| Crystal | Space group | System | Functional | Result |
|---|---|---|---|---|
| Cr4 Ge1 S8 | F-43m | at a temperature of 300 K | DFT (r2SCAN) | κ_L 13 W/mK; isotopically pure κ_ph 13 W/mK; lattice thermal conductivity including grain-boundary scattering (100 nm grains) 6.0 W/mK; lattice contribution to the thermal diffusivity 6.7 mm²/s; heat capacity at constant volume (C_v) 1.97 MJ/(m³ K); heat-capacity-weighted anharmonic linewidth-to-frequency ratio in percent 0.56 |
| Br3 Ce1 Y1 | C2/m | - | r²SCAN+rVV10 | formation energy from the elements -1.74 eV per atom |
| CsMgBr3 | P63/mmc | - | r²SCAN+rVV10 | Mg NQCC (absolute value) 0.775 MHz; highest Mg NQR frequency 0.232 MHz; EFG tensor eigenvalue V_zz for Br -10.3 ×10²¹ V/m²; EFG asymmetry (Br) 0.41; Br NQCC (absolute value) 77.1 MHz; highest Br NQR frequency 39.6 MHz |
| Ag4 Mg1 | Immm | - | DFT (r2SCAN) | spectral extent of optical hyperbolicity 0.00 eV; average imaginary part of the interband relative permittivity (800–2500 nm) 23 |
| C2 Mo1 Ti1 | R-3m | - | DFT (r2SCAN) | worst-axis resistivity scaling figure of merit ρ_0 × λ 15.3 ×10⁻¹⁶ Ω m² |
| P6/mmm YSi2(10-11) on P63/mcm Ta5N6(10-10) | - | - | r²SCAN+rVV10 | W_sep 2.85 J/m^2; closest atomic contact across the interface 2.45 angstrom; junction contact potential 0.10 eV |
| Ba1 Ni1 O2 | Cmcm | - | r²SCAN+U | thermal pressure coefficient along the a axis at room temperature 3.5 MPa/K; thermal pressure slope ∂P_th/∂T along b at room temperature 3.1 MPa/K; c-axis thermal pressure coefficient at room temperature 4.2 MPa/K |
| HfZrTa2Si2 | I4mm | - | PET-MAD-S 1.6 (machine-learned potential) | lowest Γ-point phonon frequency excluding acoustic modes (imaginary reported as negative) 104.0 1/cm |